| formula | symmetry | system | functional | remark | result |
|---|---|---|---|---|---|
| Sc$_{2}$ZrCu$_{3}$Al$_{3}$ | Amm2 | - | r2SCAN meta-GGA | - | imaginary part of the interband dielectric function at 0.5 eV 48; imaginary part of the interband dielectric function at 0.75 eV 46; imaginary part of the interband dielectric function at 1 eV 36; imaginary part of the interband dielectric function at 1.25 eV 34; imaginary part of the interband dielectric function at 1.5 eV 27; imaginary part of the interband dielectric function at 2 eV 21 |
| FeCuAl2 | P4/mmm | - | r2SCAN meta-GGA | - | formation energy -0.25 eV per atom |
| Pm-3n Nb3Au(110) on R-3c LaAlO3(11-20) | - | - | r2SCAN+rVV10 | this method failed a lab check: work of separation | work of separation 2.23 J m-2 |
| YAlTiO5 | Pbam | - | r2SCAN meta-GGA | - | RMS atomic displacement (Y, a axis, 298 K) 0.066 Å; RMS atomic displacement (Y, b axis, 298 K) 0.058 Å; √⟨u_c²⟩ of Y at 298 K 0.062 Å; RMS atomic displacement (Al, a axis, 298 K) 0.065 Å; RMS atomic displacement (Al, b axis, 298 K) 0.059 Å; √⟨u_c²⟩ of Al at 298 K 0.056 Å |
| CoRuAgCu | Pmm2 | - | r2SCAN meta-GGA | - | magnetic moment 0.78 μ_B/atom |
| La2ZnIn3 | Cm | - | r2SCAN meta-GGA | - | Fermi-level DOS projected onto La 5d orbitals (per eV per La atom) 0.59; Fermi-level DOS projected onto La 4f orbitals (per eV per La atom) 0.065; Fermi-level DOS projected onto Zn 3d orbitals (per eV per Zn atom) 0.007; Fermi-level DOS projected onto In 5s orbitals (per eV per In atom) 0.024; Fermi-level DOS projected onto In 5p orbitals (per eV per In atom) 0.16 |
| Lu$_{2}$ScInO | P4/mmm | - | HSE06 hybrid DFT | - | atomic volume 19.4 Å^3/atom |
| film of tetragonal LaOF(100) on orthorhombic Ca$_{2}$SnO$_{4}$(010) | - | - | r2SCAN+rVV10 | - | work of separation 1.94 J m-2; shortest interatomic distance across the interface 1.99 Å; dipole potential step across the interface -1.51 eV |
| BaGd$_{2}$ZnO$_{5}$ | Pnma | - | r2SCAN meta-GGA | - | second-order elastic constant C$_{11}$ 233 GPa; second-order elastic constant C$_{12}$ 74.1 GPa; second-order elastic constant C$_{13}$ 95.4 GPa; second-order elastic constant C$_{22}$ 280 GPa; second-order elastic constant C$_{23}$ 72.6 GPa; second-order elastic constant C$_{33}$ 206 GPa |
| BaSbO$_{2}$Cl | Cmcm | Sb antisite on the Ba site, under the most favorable growth conditions for the defect | r2SCAN with HSE06 band edges | further charges may be stable | formation energy (charge -1, Fermi level at VBM) 4.54 eV; formation energy (charge -2, Fermi level at VBM) 7.87 eV; formation energy (charge -3, Fermi level at VBM) 10.93 eV |
| SrZn$_{2}$In$_{2}$ | I4/mmm | - | r2SCAN meta-GGA | - | modulus of rigidity (G) 31.6 GPa; modulus of elasticity 78.7 GPa; negative ratio of transverse to axial strain 0.25; crystallographic density D$_{x}$ 6.31 g/cc; bulk modulus 51.3 GPa; universal elastic anisotropy index 0.26 |
| RuIr$_{2}$ZnGa$_{2}$Ge$_{2}$(110) slab | Pnna | - | r2SCAN meta-GGA | - | surface energy γ 1.75 J m-2 |
| Sc$_{2}$Se$_{3}$ (scandium(III) selenide) | C2/m | - | r2SCAN meta-GGA | - | mean Bader charge on scandium atoms 1.80 e; mean Bader charge on selenium atoms -1.20 e |
| cubic Co27Mn26Y | No. 221 | - | r2SCAN meta-GGA | - | bulk elastic modulus 194 GPa |
| Sr$_{2}$LuSbO$_{6}$ | C2/m | - | AM05 | - | atomic volume 13.9 Å^3/atom |
| La$_{2}$RhPd$_{2}$ | Amm2 | - | r2SCAN meta-GGA | - | formation energy -0.78 eV per atom |